First-principles data

## cubic Rb2S(110) deposited on hexagonal ZnO(11-20), coincidence cell 2
r2SCAN+rVV10 with HSE06 band edges results
valence band step from the substrate to the film: 1.62 eV
conduction band step from the substrate to the film: 2.06 eV

## Ca3PtSn3Ge2 [P-62m]
r²SCAN results
mean Bader atomic volume of calcium: 14.4 Å^3
mean Bader atomic volume of platinum: 26.8 Å^3
mean Bader atomic volume of tin: 27.0 Å^3
mean Bader atomic volume of germanium: 31.4 Å^3

## CaMg14CrO16 [Pmmm]
r2SCAN+U and HSE06 results
wavenumber ν̃ of the most intense IR line: 384 cm^-1
maximum IR mode intensity: 3571 km/mol
sum of IR intensities: 19607 km/mol
ω_LO,max: 730 cm^-1

## RuWO5 [Pmma], neutral O vacancy (V_O) (next to 2 Ru), supercell size: 28 atoms
r²SCAN results
average outward displacement of the defect's nearest neighbors: 0.080 Å
maximum change in position of a host atom: 0.186 Å

## LaCo2SiN [Cmcm], lattice fixed to that of LaMn2SiN
r²SCAN results
remark: doubtful: two programs disagree under PBEsol
highest spin moment of any atom: 1.497 μB

## NaTbP4O12 [P21/c]
r2SCAN shifted to the HSE06 gap results
remark: 4f levels left out
direct absorption onset at α = 1 μm⁻¹: 8.26 eV
theoretical excess of the optical onset over the energy gap: 0.55 eV
direct absorption onset at α = 10 μm⁻¹: 8.68 eV
589 nm absorption coefficient due to k-conserving transitions: 0.00 per μm
ideal solar cell efficiency η (thickness L = 0.5 μm, direct absorption): 0.0 %

## CrSO4·5H2O [P-1]
r2SCAN+U+rVV10 results
45 component of the elastic stiffness tensor in Voigt notation: -2.0 GPa
46 component of the elastic stiffness tensor in Voigt notation: -3.2 GPa
56 component of the elastic stiffness tensor in Voigt notation: 1.8 GPa

## Ba2Pd3ZnSb4 [P-4m2]
r2SCAN+rVV10 results
product of resistivity and electron mean free path along the least favourable axis: 55.1 ×10⁻¹⁶ Ω m²

## Gd3GaO6 [Cm]
HSE06 results
remark: doubtful
directionally averaged hole effective mass (harmonic mean): 1.209 m_e

## La4GePS2 [P2/m]
r2SCAN+rVV10 results
46 component of the elastic stiffness tensor in Voigt notation: 20.2 GPa

## Sc4Se5S [C2/m], at 600 K
r²SCAN results
a-axis lattice thermal conductivity of a single 100 nm grain: 1.2 W/(m K)
intragrain lattice thermal conductivity along b for a grain size of 100 nm: 2.3 W/(m K)
lattice thermal conductivity along the c axis within a single 100 nm grain: 0.82 W/(m K)

## Hf2Co3Zn2 [C2/m]
r²SCAN results
electronic density of states at the Fermi level N(E_F): 0.24 per eV per atom

## C8H8N2 [P212121]
r2SCAN+rVV10 results
convex hull distance ΔE_hull: 180 meV atom⁻¹
cohesion energy: 5.02 eV per atom
density: 1.37 g/cc

## CdZn2Te3 [Cc], Cd on the Zn site (Cd_Zn), at (0.0, 0.25, 0.5) on Wyckoff site 4a, growth optimized to form this defect
r2SCAN+rVV10 with HSE06 band edges results
defect formation enthalpy with the Fermi energy at midgap: 0.05 eV

## amorphous In0.1429Ga0.1429Zn0.1429O0.5714, substitutional C impurity at the Ga site (C_Ga), site-to-site average
r²SCAN results
remark: the same calculation in HSE06 failed its lab check; a learned potential made the glass
(+/-) thermodynamic transition level above the valence band edge: 2.38 eV

## ScCu2Zn [Fm-3m]
r²SCAN results
Sc 3d projected DOS at the Fermi level (states/eV per Sc atom): 1.25
Cu 3d projected DOS at the Fermi level (states/eV per Cu atom): 0.13
Zn 3d projected DOS at the Fermi level (states/eV per Zn atom): 0.011

## Ag4In [Fdd2]
r²SCAN results
electronic density of states at the Fermi level N(E_F): 0.25 per eV per atom

## MgZn4InAlO8 [Pm], (001) surface
r²SCAN results
E_surf: 0.66 J/m²

## SrSb2 [Pnma]
r2SCAN+rVV10 results
electronic density of states at the Fermi level N(E_F): 0.13 per eV per atom

## Sc2ZnS [P63/mmc]
r²SCAN results
density: 4.02 g/cc
energy above the lowest-energy combination of other phases: 141 meV atom⁻¹
cohesion energy: 4.24 eV per atom
total density of states (TDOS) at E_F: 0.68 per eV per atom

## cyclohexasulfur (sulphur)
r²SCAN results
remark: doubtful
directionally averaged hole effective mass (harmonic mean): 2.924 m_e

## Y5Se [Cm]
r²SCAN results
EFG V_zz (Se): 6.41 ×10²¹ V/m²
asymmetry parameter η of the Se EFG tensor: 0.55

## Tl2CeAg2S4 [C2/m]
r2SCAN+rVV10 results
compression modulus: 46 GPa

## InSiTe3 [C2/m]
MVS results
conduction-band effective mass: 0.57 m_e

## YH2Cl [R-3m]
r2SCAN+rVV10 results
mean Bader atomic volume of yttrium: 13.4 Å^3
mean Bader atomic volume of hydrogen: 7.7 Å^3
mean Bader atomic volume of chlorine: 28.6 Å^3

## C12H12AgN3O5 [P-1]
r2SCAN+rVV10 results
theoretical bandgap energy: 2.23 eV

## SnSb2Se5 [P1]
r2SCAN and r2SCAN+rVV10 results
remark: signs depend on the cell's orientation
ionic part of the EO coefficient r23: 6.15 pm/V
ionic part of the EO coefficient r33: 5.82 pm/V
ionic part of the EO coefficient r42: 3.64 pm/V
ionic part of the EO coefficient r11: -1.42 pm/V
ionic part of the EO coefficient r21: 2.57 pm/V
ionic part of the EO coefficient r43: 0.74 pm/V

## ordered Zn0.25Cd0.5Hg0.25S [P-42m]
HSE06 results
cell volume per atom: 24.1 Å³/atom

## BaLaInS4 [P21/m]
r2SCAN+rVV10 shifted to the HSE06 gap results
theoretical excess of the optical onset over the energy gap: 1.04 eV
direct absorption onset at α = 10 μm⁻¹: 3.83 eV
589 nm absorption coefficient due to k-conserving transitions: 0.00 per μm
ideal solar cell efficiency η (thickness L = 0.5 μm, direct absorption): 1.5 %

## Rb2TmTe3O12 [R-3m]
r²SCAN results
formation energy per atom: -1.63 eV per atom

## Sr5Bi2Sb2 [Cmce]
r2SCAN+rVV10 results
mean Bader atomic volume of strontium: 22.1 Å^3
mean Bader atomic volume of bismuth: 57.8 Å^3
mean Bader atomic volume of antimony: 49.6 Å^3

## tetragonal silver indium diselenide, In vacancy (V_In), in the growth environment that most promotes this defect
r2SCAN+rVV10 with HSE06 band edges results
formation energy at the VBM for charge state +3: 2.54 eV
formation energy at the VBM for charge state +2: 2.28 eV
formation energy at the VBM for charge state +1: 2.39 eV
formation energy at the VBM for charge state -1: 2.63 eV
formation energy at the VBM for charge state -3: 4.37 eV